Calculated properties

PbTi$_{3}$O$_{7}$ (P2$_{1}$/m) by r²SCAN => strongest infrared line 411 cm-1, strongest infrared line's intensity 2836 km/mol, total infrared intensity 20931 km/mol, highest polar longitudinal frequency 906 cm-1
Na$_{2}$ErYTe$_{4}$ (P2/m) by r2SCAN+rVV10 => nearest neighbours (Er–Te) 3.06 Å, nearest neighbours (Y–Te) 3.08 Å, nearest neighbours (Na–Te) 3.19 Å
ordered Sn$_{0.625}$Ge$_{0.375}$O (P4mm), +2.4% biaxial strain in the (001) plane by rev-vdW-DF2 => mean electron mass 0.29 m_e
KNa2GdBr6 (P21) by r²SCAN => bulk modulus 17 GPa
quartz (silica) (P3$_{2}$21), O vacancy complexed with S on the O site by HSE => binding energy (positive if they attract) (Fermi level at mid-gap) 0.43 eV, binding energy (positive if they attract) (between neutral defects) 0.43 eV
AgAsSe$_{2}$ (R$\bar{3}$m), on the r2SCAN structure by HISS => calculated band gap 0.62 eV; vs measured: AgAsSe2 (rocksalt (B1), Fm-3m): band gap = 0.9 eV
MgZr$_{2}$N$_{3}$ (C2/c) by GGA-PBEsol => net moment 0.00 μB/atom
crystalline HfTaN$_{2}$/HfO$_{2}$ interface, with 4.5 interfacial O atoms per nm² by r²SCAN (remark: a learned potential made the glass) => work function of the parted electrode 5.982 eV
PdRh$_{3}$Se$_{8}$ (C2/m) by r2SCAN+rVV10 => plasma frequency 3.96 eV, rms Fermi velocity 4.92 ×10⁵ m/s, resistivity times mean free path 16.8 ×10⁻¹⁶ Ω m², lowest plasma frequency 3.45 eV, highest plasma frequency 4.22 eV, resistivity times mean free path along best axis 14.8 ×10⁻¹⁶ Ω m²
CsIn$_{2}$NpCl$_{6}$ (R3) by r2SCAN+rVV10 => net moment 0.40 μB/atom
K$_{2}$Cr(CO$_{3}$)(PO$_{4}$) (P2$_{1}$/m) by r2SCAN+U => field gradient Vzz (K) 1.56 ×10²¹ V/m², field gradient's asymmetry (K) 0.58, quadrupole coupling size (K) 2.27 MHz, highest NQR line (K) 1.20 MHz, field gradient Vzz (Cr) 2.62 ×10²¹ V/m², field gradient's asymmetry (Cr) 0.39
Fe$_{2}$Ga$_{3}$ (P$\bar{3}$m1) by the RPA on formation and cohesion (on r2SCAN's orbitals) => cohesive energy by the RPA 3.51 eV per atom, formation energy by the RPA -0.19 eV per atom
BaZr0.5Ti0.5O3/Ba0.5Sr0.5ZrO3 on Ba0.5Sr0.5ZrO3(001) by a dielectric-dependent hybrid + spin-orbit coupling => hole barrier from the first layer into the second 0.500 eV, calculated first layer's gap 3.980 eV, calculated second layer's gap 5.496 eV
Lu$_{2}$CoNi$_{3}$ (R$\bar{3}$m) by HSE => lowest optical phonon at the zone centre (negative if imaginary) 105.7 cm⁻¹
YRh4Ga3 (R-3m) by r²SCAN => plasma frequency 4.05 eV, rms Fermi velocity 6.24 ×10⁵ m/s, resistivity times mean free path 20.4 ×10⁻¹⁶ Ω m², lowest plasma frequency 2.64 eV, highest plasma frequency 4.59 eV, resistivity times mean free path along best axis 16.1 ×10⁻¹⁶ Ω m²
CrSi$_{4}$P$_{4}$ (P1) by r²SCAN => elastic constant (C11) 175 GPa, elastic constant (C12) 52.9 GPa, elastic constant (C13) 70.7 GPa, elastic constant (C22) 216 GPa, elastic constant (C23) 38.6 GPa, elastic constant (C33) 188 GPa
Na6(AsF6)F6 (P-1) by r²SCAN => field gradient Vzz (As) -1.24 ×10²¹ V/m², field gradient's asymmetry (As) 0.58, quadrupole coupling size (As) 9.35 MHz, highest NQR line (As) 4.93 MHz
NaCa$_{2}$ReN$_{4}$ (Pmn2$_{1}$) by r2SCAN shifted to the HSE06 gap => refractive index at 589 nm (along a) 2.32, refractive index at 589 nm (along b) 2.32, refractive index at 589 nm (along c) 2.26
Sr$_{6}$RuIr$_{2}$O$_{12}$ (C2/m) by r²SCAN => calculated band gap with spin-orbit coupling 0.00 eV
Na$_{5}$NiO$_{2}$S (P4/mmm) by r²SCAN => energy above hull 19 meV/atom, cohesive energy 3.32 eV/atom, density 2.39 g/cm³
SrCrF$_{5}$ (C2/c) by r2SCAN+U => energy above hull 25 meV/atom, density 3.55 g/cm³
LaOs$_{2}$Si$_{2}$ (I4/mmm) by r²SCAN => electrons per atom (filled shells, La 5d) 2.1, band centre from the Fermi level (filled shells, La 5d) -2.96 eV, electrons per atom (filled shells, La 4f) 0.2, band centre from the Fermi level (filled shells, La 4f) -2.06 eV, electrons per atom (filled shells, Os 5d) 7.2, band centre from the Fermi level (filled shells, Os 5d) -2.63 eV
Ba$_{2}$HfS$_{4}$ (I4/mmm), free carriers (electrons) by HSE06 + spin-orbit coupling => highest power factor over relaxation time (300 K) 7.4 ×10¹⁰ W/(m K² s), highest power factor over relaxation time (600 K) 14 ×10¹⁰ W/(m K² s), highest power factor over relaxation time (900 K) 21 ×10¹⁰ W/(m K² s)
CuIn4AlSe8 (P-42m) by r2SCAN+rVV10 => highest phonon frequency 373 cm-1, highest longitudinal phonon frequency at gamma 372 cm-1, mean phonon frequency 148 cm-1, Debye temperature of the mean phonon frequency 284 K, widest phonon gap 69 cm-1, zero point energy 27.6 meV/atom
K$_{2}$SrMg$_{2}$S$_{4}$ (C2/m) by GGA-PBEsol => lowest optical phonon at the zone centre (negative if imaginary) 54.63 cm⁻¹, mean electronic relative permittivity 3.866, long-wavelength refractive index (mean over directions) 1.966
Ba$_{3}$In$_{2}$WO$_{9}$ (Immm) by r²SCAN => bulk modulus 142 GPa
Sr2MnSn2O8 (C2/m), at 600 K by r2SCAN+U => frequency below which heat is carried in 100 nm grains (50%) 71 cm-1, frequency below which heat is carried in 100 nm grains (90%) 181 cm-1
ordered CaHf$_{0.5}$Ti$_{0.5}$O$_{3}$ (I4/m), +2.4% uniaxial strain along [100] by RS-DDH => calculated smallest direct gap 4.732 eV
KNaMnH$_{6}$ (P4/nmm) by DSH => largest spin moment on one atom 3.716 μB
Rb$_{2}$AgCuF$_{6}$ (Fm$\bar{3}$m) by r²SCAN => energy of formation -2.25 eV/atom
GeO$_{2}$ (100) (P4$_{2}$/mnm)/Si$_{3}$Ge (210) (P$\bar{4}$m2) [diamond structure (310)] stack by r2SCAN+rVV10 => work of separation 0.77 J/m², shortest distance across 1.75 Å, interface dipole 0.67 eV
RbSb2 (C2/m) by r2SCAN+rVV10 => bulk over shear modulus 1.98, longitudinal sound speed 2.61 km/s, transverse sound speed 1.43 km/s, mean sound speed 1.60 km/s, Debye temperature 139 K, minimum lattice thermal conductivity 0.26 W/(m K)